Simulation summary

Formula, Space group, Theory, Remark, Result
In5Al3(BO3)8, R-3, DFT (r2SCAN), -, "unit cell volume (hexagonal axes, 120 atoms) 1136 Å³"
monoclinic KPuBr4, C2/m, r2SCAN+rVV10, -, unit cell volume 430.6 Å³; number of atoms in the cell 12
orthorhombic ZnTe, Pnma, bond-order (force field), -, unit cell volume (8 atoms) 260.9 Å³
monoclinic Sr4CoN3, C2/m, DFT (r2SCAN), -, unit cell volume (Z = 8) 1414 Å³
rhombohedral PbZn4SeTe4, R3m, DFT (r2SCAN), -, unit cell volume (hexagonal axes) 907.5 Å³; number of formula units Z 3
monoclinic Sr2BeO3, C2/c, DFT (r2SCAN), -, unit cell volume (Z = 4) 352.6 Å³
tetragonal TiTaAl2, I4/mmm, PET-OMat-S (machine-learned potential), -, unit cell volume (8 atoms) 131.3 Å³; volume per atom 16.41 Å³
HfAuCuIn, F-43m, DFT (PBEsol), -, unit cell volume 278.4 Å³; number of atoms in the cell 16
triclinic TaN2F4, P-1, rVV10, doubtful: the cell's symmetry or starting geometry may have kept it from a lower structure, unit cell volume (7 atoms) 117.7 Å³
trigonal Au5Ag4Bi, P3m1, PET-OMAD-S (machine-learned potential), -, unit cell volume (Z = 1) 203.3 Å³
fluorite NpO2, -, MACE-MPA-0 (machine-learned potential), -, unit cell volume (12 atoms) 156.5 Å³; volume per atom 13.04 Å³
tetragonal NbFePt2, P4/mmm, DFT (r2SCAN), -, unit cell volume (Z = 1) 60.28 Å³; volume per atom 15.07 Å³
monoclinic ThHfN2Se, P21/m, DFT (r2SCAN), -, unit cell volume (10 atoms) 203.8 Å³
tetragonal Na2Cd2OTe2, I4/mmm, DFT (r2SCAN), -, unit cell volume (14 atoms) 328.7 Å³
rhombohedral Mg2CdZn5Te8, R3m, PET-OMat-S (machine-learned potential), -, "unit cell volume (hexagonal axes, 48 atoms) 1517 Å³"
MoW2N6, C222, BEEF-vdW, -, unit cell volume 380.9 Å³; number of formula units Z 2